r2SCAN+rVV10 gives C3H8Cl5N2NaO2Os [P-1] a single-crystal elastic constant C45 of 0.7 GPa, a single-crystal elastic constant C46 of -0.1 GPa and a single-crystal elastic constant C56 of 0.1 GPa. Boltzmann equation in PET-MAD, on a structure that the potential relaxed and DFT didn't predicts that monoclinic Mg3Sb2 [P2/m, No. 10] (temperature: 300) has a MLIP-predicted mean relative line width of the phonon modes at 300 K from the Peierls-Boltzmann equation of 8.85 %. r2SCAN gives CdSb2O6 [P-31m] (at 300 K) a lattice thermal conductivity of 9.6 W/(m·K), a k_L (no isotope scattering) of 9.7 W/(m·K), a lattice thermal conductivity at a crystallite size of 100 nm of 6.3 W/(m·K), a lattice component of thermal diffusivity of 4.0 mm²/s, an isochoric heat capacity Cv of 2.38 MJ/(m³ K) and a C_v-weighted anharmonic phonon linewidth as % of frequency of 1.1. r2SCAN+rVV10 gives hexagonal SnSc2O [P63/mmc, No. 194] a ρ of 5.65 g/cc, an E_compound − E_competing phases of 194 meV per atom, a cohesive energy per atom of 5.57 eV per atom and a density of states at the Fermi level of 0.43 per eV per atom. r2SCAN predicts that Hg(AsF6)Cl [C2] has a conduction-band effective mass along c of 0.22 m₀, an electron m* (∥ b) of 1.1 m₀ and a m_e* (⊥ bc) of 1.4 m₀. r2SCAN predicts that CaAl2Sn2 [P-3m1] has an ε′(633 nm) of 27 and an imaginary relative permittivity (2nk) at 633 nm of 19. r2SCAN with spin–orbit coupling gives orthorhombic Zn3HgSe4 [Pmn21, No. 31] an a-axis Seebeck coefficient α_a (undoped, T = 600 K) of -656 μV/K, an a-axis Seebeck coefficient α_a (undoped, T = 900 K) of -446 μV/K, a Seebeck coefficient along b at zero doping and T = 600 K of -702 μV/K, a Seebeck coefficient along b at zero doping and T = 900 K of -460 μV/K, a Seebeck tensor component S_cc at 600 K without doping of -782 μV/K and a Seebeck tensor component S_cc at 900 K without doping of -512 μV/K. r2SCAN gives rhombohedral Ta3ZnMg4N8 [R-3m, No. 166] a plasma energy ħω_p of 3.23 eV, a r.m.s. Fermi speed of 5.05 ×10⁵ m/s, a resistivity–mean free path product (ρλ) of 24.3 ×10⁻¹⁶ Ω m², a lowest free-carrier plasma energy of 2.57 eV, a maximum plasma energy ħω_p of 3.52 eV and a resistivity–mean free path product along the best axis of 21.4 ×10⁻¹⁶ Ω m². r2SCAN predicts that amorphous Hf0.6Ti0.4O2 on Si (remark: a learned potential made the glass; this method failed its lab check) has an insulator density of 6.734 g/cc and an electronic contribution to the insulator's dielectric constant of 4.366. r2SCAN+U predicts that tetragonal Ti2LaBa2O7 [I4/mmm, No. 139] has a plasma energy ħω_p of 1.48 eV, a r.m.s. Fermi speed of 3.62 ×10⁵ m/s, a resistivity–mean free path product (ρλ) of 81.6 ×10⁻¹⁶ Ω m², a lowest free-carrier plasma energy of 0.02 eV, a maximum plasma energy ħω_p of 1.81 eV and a resistivity–mean free path product along the best axis of 54.4 ×10⁻¹⁶ Ω m². HSE06 predicts that rhombohedral Nb3UCs2O12 [R-3m, No. 166] has a calculated E_gap of 0.14 eV. rVV10 gives trigonal Pt2TiS5Se [P3m1, No. 156] an enthalpy of formation of -0.73 eV per atom. r2SCAN predicts that trigonal Cr2ErTlO8 [P-3m1, No. 164] has a ⟨q_Bader⟩(Tl) of 0.91 e, a ⟨q_Bader⟩(Er) of 2.30 e, a ⟨q_Bader⟩(Cr) of 2.22 e and a ⟨q_Bader⟩(O) of -0.96 e. r2SCAN predicts that rhombohedral Al4ZnAs4Se [R3m, No. 160] has a maximum longitudinal piezoelectric modulus e of 0.10 C/m2, a highest longitudinal piezoelectric charge constant d of 0.8 pC/N, a largest piezoelectric shear constant d of 1.3 pC/N, a hydrostatic d coefficient magnitude of 0.7 pC/N, a maximum longitudinal g coefficient of 9.0 mV m/N and a largest electromechanical coupling k_t² of 0.1 %. HSE06 gives Ba2MnIrO6 [Fm-3m] a max abs(m) in Mn atomic spheres of 4.16 μ_B, a max abs(m) in Ir atomic spheres of 1.16 μ_B and a max abs(m) in O atomic spheres of 0.15 μ_B. r2SCAN predicts that ZnBeO2 [I-42d] has an energy separation to the next conduction band at the CBM of 2.97 eV, a smallest energy separation to the next band among states near the valence band maximum of 0.13 eV, an effective hole mass m_h* along the direction of smallest mass of 1.54 m₀, a m_h* along the heaviest direction of 2.26 m₀, a magnitude of the exchange splitting of the valence band edge of 0.00 eV and a splitting between the top two valence bands at the VBM of 0.20 eV.